## 2H-molybdenum sulfoselenide, free holes
HSE06 + SOC results
Seebeck coefficient at room temperature and a carrier concentration of 1e+18 cm⁻³: 456 μV/K
Seebeck coefficient at room temperature and a carrier concentration of 1e+19 cm⁻³: 262 μV/K
Seebeck coefficient at room temperature and a carrier concentration of 1e+20 cm⁻³: 103 μV/K
Seebeck coefficient at room temperature and a carrier concentration of 1e+21 cm⁻³: 29 μV/K

## Zn3Sc5 in P4/mmm
DFT (r2SCAN) results
Sc 3d partial density of states at the Fermi level per eV per Sc atom: 0.81
Zn 3d partial density of states at the Fermi level per eV per Zn atom: 0.014

## Rh3ZrSc2Ge3 in Amm2
DFT (r2SCAN) results
calculated energy gap: 0.00 eV

## PtPd in Pmmn
DFT (r2SCAN) results
average atomic basin volume of palladium from Bader analysis: 14.3 Å^3
average atomic basin volume of platinum from Bader analysis: 16.0 Å^3

## In6Ni4Sr in I-42m
DFT (r2SCAN) results
(ρλ)_max (worst transport axis): 37.3 ×10⁻¹⁶ Ω m²

## Pu2C3-type dithorium tricarbide
DFT (r2SCAN) results
enthalpy of formation: -0.38 eV atom⁻¹

## GaZn2O2N in Cmc21, Si atom occupying a Ga lattice site (Si_{Ga}), in equilibrium with the phases into which the crystal would decompose
r2SCAN with HSE06 band edges results
E_form at the VBM (q = +1): -2.11 eV
E_form at the VBM (q = 0): 0.50 eV

## La2YScP4 in P2/m
DFT (r2SCAN) results
shear modulus G: 53.3 GPa
elastic modulus: 132 GPa
transverse contraction ratio: 0.24
density: 4.57 g/cm3
bulk modulus under hydrostatic loading: 83.5 GPa
universal anisotropy index A^U: 0.42

## bodieite (Bi2SO10Te2)
DFT (r2SCAN) results
minimum S–O interatomic distance: 1.48 Å
minimum Te–O interatomic distance: 1.87 Å
minimum Bi–O interatomic distance: 2.22 Å

## wurtzite zinc monosulfide, In atom occupying a Zn lattice site (In_{Zn})
DD-RSH-CAM results
remark: further charges may be stable
(+/-) charge transition level above the VBM: 3.65 eV
(+/-) charge transition level below the CBM: 0.51 eV

## SnTi2O6 in P-31m, free holes
r2SCAN + SOC results
peak thermoelectric power factor per relaxation time at room temperature: 14 ×10¹⁰ W/(m K² s)
peak thermoelectric power factor per relaxation time at 600 K: 39 ×10¹⁰ W/(m K² s)
peak thermoelectric power factor per relaxation time at 900 K: 52 ×10¹⁰ W/(m K² s)

## ordered SrHf0.25Zr0.75O3 in P-1
DFT (r2SCAN) results
average net Bader charge per Sr atom: 1.62 e
average net Bader charge per Hf atom: 2.68 e
average net Bader charge per Zr atom: 2.65 e
average net Bader charge per O atom: -1.42 e

## Rh4SrAs12 in Im-3
DFT (r2SCAN) results
real relative permittivity (n² − k²) at 633 nm: 23
dielectric loss factor ε″ at 633 nm wavelength: 11

## InPd2Sr5 in I4/mcm
DFT (r2SCAN) results
11 component of the elastic stiffness tensor in Voigt notation: 44.3 GPa
12 component of the elastic stiffness tensor in Voigt notation: 27.6 GPa
13 component of the elastic stiffness tensor in Voigt notation: 19.7 GPa
33 component of the elastic stiffness tensor in Voigt notation: 45.9 GPa
44 component of the elastic stiffness tensor in Voigt notation: 19.3 GPa
66 component of the elastic stiffness tensor in Voigt notation: 21.1 GPa

## MoV2TaO6 in R3
vdW-DF-cx results
remark: doubtful: it relaxed to a cell whose proportions differ from the given one's by over 8%
magnetic moment: 0.30 μB/atom

## AlSc2YS6 in R3
r2SCAN shifted to the HSE06 gap results
n_∞: 2.54
ε_inf: 6.44
optical constant n at 589 nm: 2.73
Δn(λ → ∞): 0.012
birefringence (λ = 589 nm): 0.008
V-number: 9.7

## ordered TiI1.5Br1.5 in Pm
r2SCAN+U+rVV10 results
electron DOS mass m_de: 11 m_0
300 K effective density of conduction-band states N_C: 9.4e+20 per cm³
energy of the next same-spin conduction band above the lowest conduction band: 0.00 eV
m_h*: 3.9 m_0
m_h* (DOS): 6.5 m_0
N_V (300 K): 4.1e+20 per cm³

## ordered In0.875Al0.125As in F-43m, As(3d) photoemission peak, reference: arsenic, in space group 166
DFT (r2SCAN) results
binding energy E_B (E_VBM = 0): 40.14 eV
shift in binding energy: -1.56 eV
initial-state contribution to the core-level shift: -1.77 eV
BE shift due to core-hole screening: 0.21 eV

## α-SrTa2O6(100) on top of cubic strontium titanate (110)
r2SCAN+rVV10 results
work of separation W_sep: 2.70 J/m^2
minimum interfacial distance: 2.02 Å
interface dipole Δ: 0.148 eV

## Ta4W3 in I4/mmm
DFT (r2SCAN) results
shear modulus G: 76.0 GPa
elastic modulus: 206 GPa
transverse contraction ratio: 0.36
density: 17.8 g/cm3
bulk modulus under hydrostatic loading: 243 GPa
universal anisotropy index A^U: 0.03

## Ag on amorphous HfSiO4
DFT (r2SCAN) results
remark: a learned potential made the glass; this method failed a lab check: effective work function on HfO₂
gate electrode EWF: 4.173 eV

## Pt2ScGe in Cmcm
DFT-LDA results
remark: doubtful: it includes the strain energy of another functional's geometry
enthalpy of formation: -1.00 eV atom⁻¹

## C27H26O5S in P1
r2SCAN+rVV10 results
C 2p orbital occupancy per atom: 2.8
normalized first moment of the occupied C 2p projected density of states about the VBM: -4.92 eV
H 1s orbital occupancy per atom: 0.7
normalized first moment of the occupied H 1s projected density of states about the VBM: -5.54 eV
O 2p orbital occupancy per atom: 4.3
normalized first moment of the occupied O 2p projected density of states about the VBM: -4.07 eV

## CrRb2I5 in Cm
hybrid DFT (HSE06) results
calculated minimum vertical gap between the valence and conduction bands: 1.63 eV
calculated SOC-corrected band gap: 1.25 eV

## ordered AgHg0.5Zn0.5F3 in P21/c
DFT (r2SCAN) results
enthalpy of formation: -1.71 eV atom⁻¹

## SnSc8S4 in I4/m
DFT (r2SCAN) results
density of electronic states at ε_F: 0.42 per eV per atom

## BeZnTe2 in I-42d, As atom occupying a Te lattice site (As_{Te})
r2SCAN, against HSE06's band edges results
defect acceptor level above the valence band edge: 0.14 eV
trap depth of the deepest defect level, relative to the nearest band edge: 0.14 eV

## CuSc4C2S in P-6m2
DFT (r2SCAN) results
ħω_p: 2.34 eV
r.m.s. Fermi speed: 2.89 ×10⁵ m/s
ρ·λ: 27.3 ×10⁻¹⁶ Ω m²
smallest principal plasma frequency: 1.02 eV
maximum plasma energy ħω_p: 2.77 eV
ρλ along the most favorable axis: 19.8 ×10⁻¹⁶ Ω m²

## GaNi9Ti2 in P4/mmm
DFT (r2SCAN) results
bulk elastic modulus: 211 GPa

## Th2BaS5 in P21/c
r2SCAN+rVV10 results
energy above the hull (EAH): 0.0 meV/atom
cohesive energy (E_coh): 6.21 eV atom⁻¹
density: 6.34 g/cm3
formation enthalpy with spin-orbit coupling: -2.422 eV atom⁻¹

## InAgSiS4 in I-4
hybrid DFT (HSE06) results
calculated energy gap: 2.91 eV

## chromium orthophosphate in Pnma
r2SCAN+U results
11 component of the elastic stiffness tensor in Voigt notation: 309 GPa
12 component of the elastic stiffness tensor in Voigt notation: 93.9 GPa
13 component of the elastic stiffness tensor in Voigt notation: 101 GPa
22 component of the elastic stiffness tensor in Voigt notation: 193 GPa
23 component of the elastic stiffness tensor in Voigt notation: 60.5 GPa
33 component of the elastic stiffness tensor in Voigt notation: 208 GPa